compound  symmetry  theory  electron density-of-states effective mass [m_e]  DOS effective mass m$_{d}$* for holes [m_e]  mean hole effective mass m$_{h}$* [m_e]  smallest splitting between the lowest and next conduction bands near the conduction band minimum [eV]  minimum directional electron effective mass [m_e]  electron effective mass in the heaviest direction [m_e]
MgBr$_{2}$  #136  a calculation of effective masses (r2SCAN on HSE06's structure, without spin-orbit coupling)  0.31  1.38  1.39  1.72  0.30  0.33
AlSeO$_{4}$F  #15  a calculation of effective masses (r2SCAN on HSE06's structure, without spin-orbit coupling)  0.57  3.33  3.19  0.84  0.51  0.66